According to DFT-r2SCAN, In2AsS(110) in P4/mmm, No. 123 has an adsorption energy of whole H2O in r2SCAN of -0.37 eV.
According to DFT-r2SCAN, YHf4Ru5 in P4/mmm has an electrons per atom (filled shells, Y 4d) of 2.1, a band centre from the Fermi level (filled shells, Y 4d) of -2.16 eV, an electrons per atom (filled shells, Hf 5d) of 2.8, a band centre from the Fermi level (filled shells, Hf 5d) of -2.79 eV, an electrons per atom (filled shells, Ru 4d) of 7.4 and a band centre from the Fermi level (filled shells, Ru 4d) of -2.43 eV.
According to PBEsol with spin–orbit coupling, TiIrPtZn in I-4m2, No. 119 has a resistivity at 300 K (a) of 32 μΩ cm and a resistivity at 300 K (c) of 4.3 μΩ cm.
According to DFT-r2SCAN, Fe3Al2Ge3 in P-1, No. 2 has an elastic constant (C11) of 228 GPa, an elastic constant (C12) of 57.1 GPa, an elastic constant (C13) of 33.5 GPa, an elastic constant (C22) of 225 GPa, an elastic constant (C23) of 49.2 GPa and an elastic constant (C33) of 220 GPa.
According to r²SCAN+rVV10, Ba2MnTe3 in Pnma, No. 62 has a density of 5.41 g/cm³, an energy above competing phases of -18 meV/atom and a cohesive energy of 4.17 eV/atom.
At the r²SCAN with HSE06 band edges level, Zr at the La position in LaPdSbO6 in P312, No. 149 (remark: further charges may be stable) shows a zero phonon line (hole capture at charge 0) of 2.46 eV, a relaxation energy (hole capture at charge 0) of 1.03 eV, a mean phonon energy (hole capture at charge 0) of 46 meV, a lower bound on the Huang Rhys factor (hole capture at charge 0) of 22.1, a classical barrier to nonradiative capture (hole capture at charge 0) of 0.50 eV and an emission peak if radiative (hole capture at charge 0) of 1.43 eV.
At the DFT-r2SCAN level, RbZn4AsP2 in P4/mmm, No. 123 shows a field gradient Vzz (P) of -1.86 ×10²¹ V/m² and a field gradient's asymmetry (P) of 0.00.
At the r²SCAN+U level, NaCuCoO4 in P2/m, No. 10 shows a volume of 10.8 Å³ per atom.
According to GFN1-xTB (tight binding), SnGe in P3m1, No. 156 (+1.5% isotropic strain within the (11-20) plane) has a lowest optical phonon at the zone centre (negative if imaginary) of 29.62 cm⁻¹.
At the r²SCAN with HSE06 band edges level, Cr on Na's site in RbNa2BO3 in Pmmn shows a unpaired electrons (charge +2) of 3, a unpaired electrons (charge +1) of 4 and a unpaired electrons (charge 0) of 5.
According to r²SCAN+rVV10, SrNiSb in P63/mmc, No. 194 has a colour CIELAB (L*) of 72, a colour CIELAB (a*) of -7, a colour CIELAB (b*) of 20 and a colour CIELAB (C*) of 21.
At the DFT-r2SCAN level, TiFeNiPt in Pmmm, No. 47 shows a formation energy of -0.56 eV per atom.
At the WC level, Fe3Al2Si in P-3m1, No. 164 shows a density of states within about 0.2 eV of the Fermi level of 0.916 states/eV per atom, a spin polarisation near the Fermi level of -36.89 % and a largest spin moment on one atom of 0.377 μB.
At the DFT-HSE06 level, the H interstitial in amorphous O-Hf-Si (16.7 at.% Hf and 16.7 at.% Si, balance O) (remark: this method failed its lab check; a learned potential made the glass) shows a standard deviation over sites of the transition level above valence band (+1/-1) of 0.17 eV.
According to r²SCAN+rVV10, AlOCl in Pca21, No. 29 has an elastic constant (C44) of 10.3 GPa, an elastic constant (C55) of 45.4 GPa and an elastic constant (C66) of 6.0 GPa.
According to DFT-r2SCAN, Y2Rh3Si5 in Ibam has an electrons per atom (filled shells, Y 4d) of 2.2, a band centre from the Fermi level (filled shells, Y 4d) of -2.90 eV, an electrons per atom (filled shells, Rh 4d) of 8.4, a band centre from the Fermi level (filled shells, Rh 4d) of -3.48 eV, an electrons per atom (filled shells, Si 3p) of 2.8 and a band centre from the Fermi level (filled shells, Si 3p) of -4.01 eV.
According to r²SCAN+rVV10 with HSE06 band edges, C18H18Br2N2 in P21/c, No. 14 has a p type limit above valence band of 1.69 eV.
According to DFT-r2SCAN, ZnMn2Se4 in Fd-3m, No. 227 has a volume of 21.6 Å³ per atom.
According to DFT-r2SCAN, Sc3RuGa3Ge2 in P-62m, No. 189 has an interband ε2 (3 eV) of 23 and an interband ε2 (5 eV) of 10.
At the DFT-HSE06 level, O 1s core electrons in Li4Ta3NbO12 in R3, No. 146 shows a binding energy from the valence band top of 526.23 eV.
At the DFT (LDA) level, Ca2NbO4 in I4/mmm, No. 139 shows a density of states within about 0.2 eV of the Fermi level of 0.352 states/eV per atom.
According to DFT-r2SCAN, Y6GaSe5 in C2/m has a shear modulus of 46.5 GPa, a Young's modulus of 116 GPa, a Poisson ratio of 0.24, a density of 5.65 g/cm³, a hydrostatic bulk modulus of 75.4 GPa and a universal anisotropy index of 0.98.
According to DFT-r2SCAN, KRu2O8 in C2/m, No. 12 has a states at the Fermi level per eV per atom of its element (Ru 4d) of 1.18 and a states at the Fermi level per eV per atom of its element (O 2p) of 0.49.
According to DFT-HSE06, MgNi3Ge2 in P63/mmc, No. 194 has a calculated band gap of 0.00 eV.
According to DFT-r2SCAN, CaZn2GaAl in Imm2, No. 44 has a quadrupole coupling size (Ga) of 10.3 MHz, a highest NQR line (Ga) of 5.32 MHz, a field gradient Vzz (Al) of -1.23 ×10²¹ V/m², a field gradient's asymmetry (Al) of 0.33, a quadrupole coupling size (Al) of 4.35 MHz and a highest NQR line (Al) of 1.28 MHz.
According to DFT-HSE06, RbCO in I4/mmm has a calculated least direct gap of 3.53 eV and a calculated band gap with spin-orbit coupling of 3.51 eV.
According to DFT-r2SCAN, Ta2Ni3Ir in R-3m, No. 166 (with the lattice vectors of Ta2CoNi3) has a lowest optical phonon at the zone centre (negative if imaginary) of -55.14 cm⁻¹.
According to r²SCAN with HSE06 band edges, La at the Hg position in MgHgO2 in R-3m, No. 166 (in equilibrium with the competing phases the host would decompose into) (remark: further charges may be stable) has a formation energy with Fermi level in mid gap of 4.18 eV.
According to DFT-r2SCAN, Hf4C3O in Cmmm has a volume of 12.3 Å³ per atom.
According to DFT-r2SCAN, MnNiRhZn in F-43m, No. 216 has a site moments (Mn) of 3.70 μB, a site moments (Ni) of 0.62 μB, a site moments (Rh) of 0.31 μB and a site moments (Zn) of -0.04 μB.
At the r²SCAN+U level, LaZn3Ti4O12 in Im-3, No. 204 shows a density of 5.63 g/cm³.
At the r²SCAN+rVV10 level, NbNi3Se5 in C2/m, No. 12 shows a volume of 17.8 Å³ per atom.